- Bi2B9S9 (space group P-3m1): r2SCAN+rVV10 bulk modulus B 44 GPa